Q: What does PET-OMAD-S+D3(BJ) (machine-learned potential) give for Ba4MgTe5 [R-3m]?
A: The cell volume (hexagonal axes, 30 atoms) is 1094 Å³.

Task: estimate the RPBE result for MgZn [Pmma].
Answer: cell volume 74.80 Å³ and number of formula units Z 2